Calculated properties

We ran HSE06 with spin-orbit coupling, on the junction's k-mesh on CuZn3InS5 in P1 and found that its calculated junction material's electronic gap including spin–orbit effects is 2.18 eV.